Simulation summary

r2SCAN predicts that Ca2Pt4Al3Ge in P-4m2 has a plasma frequency ω_p of 4.40 eV, a square root of the mean-square Fermi velocity of 5.28 ×10⁵ m/s, an interconnect figure of merit ρλ of 14.2 ×10⁻¹⁶ Ω m², a lowest Drude plasma frequency of 3.02 eV, a maximum Drude plasma frequency of 4.95 eV and an electrical resistivity times electron mean free path (ρ·λ) for transport along the best axis of 11.0 ×10⁻¹⁶ Ω m². r2SCAN predicts that CePdIn2 in Cmcm has a plasma frequency ω_p of 3.16 eV, a square root of the mean-square Fermi velocity of 3.62 ×10⁵ m/s, an interconnect figure of merit ρλ of 19.5 ×10⁻¹⁶ Ω m², a lowest Drude plasma frequency of 3.03 eV, a maximum Drude plasma frequency of 3.35 eV and an electrical resistivity times electron mean free path (ρ·λ) for transport along the best axis of 18.1 ×10⁻¹⁶ Ω m².